Simulation summary

Formula  Space group  Method  Result
InAlAs2  P3m1  r²SCAN  volume of the conventional unit cell (12 atoms) 307.2 Å³
B1 PbS  -  r2SCAN+rVV10  volume of the conventional unit cell 209.8 Å³; number of atoms in the cell 8; volume per atom 26.22 Å³
Fr2Li3I2Br3  C2/m  PET-MAD-S 1.6 (machine-learned potential)  unit cell volume (20 atoms) 709.2 Å³
KCr(PO4)F  Pna21  r2SCAN+U  unit cell volume 851.8 Å³; number of formula units Z 8; volume per atom 13.31 Å³
Ni2RhCu2  C2/m  r²SCAN  unit cell volume (Z = 2) 116.4 Å³
Ca4In2N  Cmmm  r2SCAN+rVV10  unit-cell volume 343.6 Å³; number of formula units Z 2; volume per atom 24.54 Å³
Cr6O11  P-1  r2SCAN+U  unit-cell volume 327.8 Å³; number of formula units Z 2
LuTiH4  P4/mmm  PET-OMAD-S (machine-learned potential)  unit cell volume (6 atoms) 50.39 Å³; volume per atom 8.398 Å³
CsZn4Ga5Se12  P1  r2SCAN+rVV10  unit-cell volume (Z = 1) 544.5 Å³; volume per atom 24.75 Å³
Ge2TeSe2  Cc  r2SCAN+rVV10  volume of the conventional unit cell (20 atoms) 703.6 Å³; volume per atom 35.18 Å³
MgZn3O4  Pm-3m  PET-OMat-S (machine-learned potential)  unit cell volume (8 atoms) 80.69 Å³; volume per atom 10.09 Å³
Rb  Fddd  r²SCAN  unit cell volume 1557 Å³; number of atoms in the cell 16
SrCaNi2Al6  Amm2  HSE  unit cell volume (20 atoms) 381.9 Å³; volume per atom 19.10 Å³
AgS2  Cc  r²SCAN  unit cell volume (Z = 8) 519.9 Å³
Y6Rh5Pd  Cmmm  GGA-PBEsol  conventional cell volume (Z = 2) 469.9 Å³; volume per atom 19.58 Å³
B2 AlCo  Pm-3m  GGA-PBEsol  cell volume 22.67 Å³; number of formula units Z 1